Calculations on BaCo2V2O8 (barium cobalt vanadate) in I41/acd (calculated at 600 K) with r2SCAN+U yield a median free path (heat carriers) of 9.5 nm, a median speed (heat carriers) of 2.5 km/s and a median lifetime (heat carriers) of 3.8 ps.
Calculations on La2CuInS5 in Pnma (at 300 K) with r²SCAN yield a median free path (heat carriers) of 16 nm, a median speed (heat carriers) of 2.2 km/s and a median lifetime (heat carriers) of 7.9 ps.
Calculations on La5Y3O12 in I212121 (calculated at 300 K) with r²SCAN yield a median free path (heat carriers) of 98 nm, a median speed (heat carriers) of 2.8 km/s and a median lifetime (heat carriers) of 27 ps.
With r²SCAN, we obtain for BaSrRhO3 in C2/m (calculated at 600 K) a median free path (heat carriers) of 14 nm, a median speed (heat carriers) of 2.6 km/s and a median lifetime (heat carriers) of 5.1 ps.
Calculations on KGdS2 in R-3m (calculated at 300 K) with r2SCAN+rVV10 yield a median free path (heat carriers) of 25 nm, a median speed (heat carriers) of 2.2 km/s and a median lifetime (heat carriers) of 11 ps.
Calculations on GdTa3O9 in C2/m (calculated at 600 K) with r²SCAN yield a median free path (heat carriers) of 10 nm, a median speed (heat carriers) of 2.8 km/s and a median lifetime (heat carriers) of 3.3 ps.
Calculations on Ag2MgP2S6 in C2/c (calculated at 300 K) with r2SCAN+rVV10 yield a median free path (heat carriers) of 26 nm, a median speed (heat carriers) of 2.3 km/s and a median lifetime (heat carriers) of 11 ps.
With r2SCAN+U, we obtain for SrMoSbO6 in P-31c (calculated at 600 K) a median free path (heat carriers) of 7.4 nm, a median speed (heat carriers) of 2.8 km/s and a median lifetime (heat carriers) of 2.7 ps.